Computed values

We ran r2SCAN+rVV10 on the cubic MgCd3Se4 (110) surface in P-43m and found that its surface semilocal electron affinity is 4.63 eV and its surface semilocal ionisation energy is 6.19 eV.